Simulation summary

formula & symmetry & theory & volume [Å³ per atom] \\
\hline
Ba16Hf3Ti12GeO48 & I4mm & hybrid DFT (HSE06) & 13.1 \\